Crystal, Symmetry, Theory, Result
high tridymite (O2Si), -, non-SCC DFTB (tight binding), unit cell volume 194.6 Å³; number of formula units Z 4
Cu2InGaSe2Te2, C2, r²SCAN, unit cell volume 415.1 Å³; number of formula units Z 2
Zr3Pd4Ga4, Immm, r²SCAN, cell volume (Z = 2) 373.1 Å³
BaHf2O6Sr, P4/mmm, GGA-PBE, cell volume V 146.6 Å³; number of formula units Z 1
GeO8Zr3, Pmmm, PBEsol+U, volume of the conventional unit cell 143.9 Å³; number of formula units Z 1
CaRu2P2, Fmmm, PET-OMat-S (machine-learned potential), conventional cell volume 326.6 Å³; number of formula units Z 4
GaInN2, R3m, GGA-PBEsol, volume of the unit cell (hexagonal axes) 321.7 Å³; number of formula units Z 6
OSr, P4_2/mnm, optPBE-vdW, cell volume (Z = 4) 185.0 Å³
VRh8, I4/mmm, r2SCAN+SOC, cell volume 245.0 Å³; number of formula units Z 2; volume per atom 13.61 Å³
NaPS3, Immm, GGA-PBEsol, unit-cell volume (Z = 4) 472.3 Å³
S5SeSr6, C2/m, r²SCAN, conventional cell volume 676.3 Å³; number of atoms in the cell 24
gurimite (Ba3O8V2), -, MACE-MPA-0 (machine-learned potential), cell volume V (hexagonal axes) 650.8 Å³; number of formula units Z 3
CsI6ScSr, P312, PET-OMAD-S (machine-learned potential), volume of the conventional unit cell (Z = 1) 452.1 Å³; volume per atom 50.23 Å³
Mg2HfO4, P4122, HSE, unit cell volume (28 atoms) 327.3 Å³
Ge4Ni, P3_121, GGA-PBEsol, cell volume V (Z = 3) 245.4 Å³; volume per atom 16.36 Å³
ordered Cd0.5Mg0.5S0.75Se0.25, R3m, SCAN+rVV10, volume of the unit cell (hexagonal axes) 588.5 Å³; number of atoms in the cell 24